When glassy As27Ge27S26Se20 is calculated with r2SCAN+rVV10 (remark: a learned potential made the glass), the ion-clamped dielectric constant is 8.39 and the static dielectric constant ε0 is 12.2.
We ran r2SCAN+rVV10 on glassy Al2O3-SiO2-ZrO2 (23.3 mol% SiO2 and 10 mol% ZrO2, balance Al2O3) (remark: a learned potential made the glass) and found that its ion-clamped dielectric constant is 2.85 and its static dielectric constant ε0 is 9.09.
When glassy SiO2-CaO (molar ratio 70:30) is calculated with r2SCAN+rVV10 (remark: a learned potential made the glass), the ion-clamped dielectric constant is 2.45 and the static dielectric constant ε0 is 6.69.
When amorphous Si50B45Li5 oxide is calculated with r2SCAN+rVV10 (remark: a learned potential made the glass; the cells have voids), the ion-clamped dielectric constant is 2.21 and the static dielectric constant ε0 is 3.99.
We ran r2SCAN+rVV10 on glassy SiO2-ZrO2-B2O3 (molar ratio 74.3:20.9:4.7) (remark: a learned potential made the glass) and found that its ion-clamped dielectric constant is 2.53 and its static dielectric constant ε0 is 5.74.
We ran r2SCAN+rVV10 on glassy HfO2-SiO2-SrO-ZrO2 (molar ratio 54:24:11:11) (remark: a learned potential made the glass) and found that its ion-clamped dielectric constant is 3.68 and its static dielectric constant ε0 is 15.2.
We ran r2SCAN+rVV10 on glassy SiO2-ZrO2-La2O3-P2O5 (molar ratio 60.9:24.1:8:6.9) (remark: a learned potential made the glass) and found that its ion-clamped dielectric constant is 2.87 and its static dielectric constant ε0 is 9.46.
We ran r2SCAN+rVV10 on glassy SiO2-TeO2 (30 mol% SiO2, balance TeO2) (remark: a learned potential made the glass) and found that its ion-clamped dielectric constant is 3.88 and its static dielectric constant ε0 is 17.5.
We ran r2SCAN+rVV10 on glassy In2O3-Ga2O3-Al2O3 (17 mol% Ga2O3 and 16 mol% Al2O3, balance In2O3) (remark: a learned potential made the glass) and found that its ion-clamped dielectric constant is 4.05 and its static dielectric constant ε0 is 14.1.
When amorphous Al61B39 oxide is calculated with r2SCAN+rVV10 (remark: a learned potential made the glass), the ion-clamped dielectric constant is 2.53 and the static dielectric constant ε0 is 6.67.
We ran r2SCAN+rVV10 on glassy B0.53Mg0.47O0.57N0.46 (remark: a learned potential made the glass) and found that its ion-clamped dielectric constant is 3.06 and its static dielectric constant ε0 is 8.44.
When glassy B0.53Mg0.47O0.74N0.35 is calculated with r2SCAN+rVV10 (remark: a learned potential made the glass), the ion-clamped dielectric constant is 2.95 and the static dielectric constant ε0 is 8.68.